DFT results

With optB86b-vdW, we obtain for AgAlSiS₄ [I-4] a conventional cell volume (Z = 2) of 303.2 Å³ and a volume per atom of 21.66 Å³.
Calculations on the cesium niobium tin antimonide CsNb₃SnSb₂ [C2/m] with r2SCAN+rVV10 yield a volume of the conventional unit cell (Z = 4) of 752.9 Å³ and a volume per atom of 26.89 Å³.